DFT results

ErKTe2 (R-3m); r2SCAN+rVV10; mean on site force constant (K): 33 N/m; mean on site force constant (Er): 98 N/m; mean on site force constant (Te): 80 N/m
FeLi3Na2O4 (Pnnm); r2SCAN+U; mean on site force constant (Na): 54 N/m; mean on site force constant (Li): 91 N/m; mean on site force constant (Fe): 375 N/m; mean on site force constant (O): 168 N/m
SrBa5O6 (C2/m); r2SCAN; mean on site force constant (Ba): 88 N/m; mean on site force constant (Sr): 95 N/m; mean on site force constant (O): 58 N/m
ZrGe2O6 (P-31m); r2SCAN; mean on site force constant (Zr): 287 N/m; mean on site force constant (Ge): 448 N/m; mean on site force constant (O): 253 N/m